DFT results

Task: estimate the TM result for CrSbF$_{6}$ (R$\bar{3}$, rhombohedral).
Answer: unit cell volume (hexagonal axes, 24 atoms) 321.7 Å³ and volume per atom 13.40 Å³

Q: What does PET-MAD-S 1.6+D3(BJ) (machine-learned potential) give for YGa$_{2}$AlN$_{4}$ (I$\bar{4}$, tetragonal)?
A: The unit cell volume is 199.0 Å³ and the number of formula units Z is 2.

Q: What does DFT (PBEsol) give for Na$_{2}$TaNbO$_{6}$ (Fm$\bar{3}$m, cubic)?
A: The unit cell volume (40 atoms) is 491.5 Å³.

Q: What does r2SCAN meta-GGA give for Sr$_{4}$O$_{3}$ (P$\bar{4}$3m, cubic)?
A: The unit cell volume is 184.7 Å³ and the number of atoms in the cell is 7.

Q: What does r2SCAN meta-GGA give for Y$_{2}$MgAu$_{3}$Ga$_{4}$ (P$\bar{4}$m2, tetragonal)?
A: The unit cell volume (Z = 1) is 196.4 Å³.

Task: estimate the DFT (PBEsol) result for Ti$_{2}$Pd$_{7}$ (C2/m, monoclinic).
Answer: unit cell volume 275.6 Å³ and number of formula units Z 2

Task: estimate the SevenNet-0+D3(BJ) (machine-learned potential) result for MgHg$_{2}$Zn$_{2}$Te$_{5}$ (Imm2, orthorhombic).
Answer: unit cell volume 636.0 Å³, number of atoms in the cell 20 and volume per atom 31.80 Å³

Q: What does r2SCAN meta-GGA give for ReFeNi$_{2}$ (C2/m, monoclinic)?
A: The unit cell volume (Z = 40) is 1936 Å³.

Q: What does PBE+D3(BJ) give for GeSSe (P21/m)?
A: The unit cell volume (Z = 2) is 124.1 Å³.

Q: What does GFN1-xTB (tight binding) give for AlGa$_{3}$SbP$_{3}$ (R3m, rhombohedral)?
A: The unit cell volume (hexagonal axes) is 561.4 Å³, the number of formula units Z is 3 and the volume per atom is 23.39 Å³.

Q: What does DFT-LDA give for TlSiTe$_{3}$ (C2/m, monoclinic)?
A: The unit cell volume is 606.1 Å³ and the number of atoms in the cell is 20.

Task: estimate the SevenNet-0 (machine-learned potential) result for Si$_{4}$CGe$_{3}$ (Amm2, orthorhombic).
Answer: unit cell volume 299.1 Å³ and number of atoms in the cell 16

Q: What does r2SCAN meta-GGA give for ZrRh$_{3}$Au$_{2}$ (P$\bar{3}$m1, trigonal)?
A: The unit cell volume is 383.5 Å³, the number of formula units Z is 4 and the volume per atom is 15.98 Å³.

Q: What does r2SCAN+D4 give for C40 NbSi2 (P6222)?
A: The unit cell volume is 130.0 Å³ and the number of atoms in the cell is 9.

Task: estimate the r2SCAN meta-GGA result for Ti2W3C5 (Amm2).
Answer: unit cell volume (Z = 2) 210.9 Å³

Task: estimate the SCAN+rVV10 result for ZrPt$_{2}$S$_{2}$Se$_{4}$ (P3m1, trigonal).
Answer: unit cell volume (Z = 1) 194.5 Å³ and volume per atom 21.62 Å³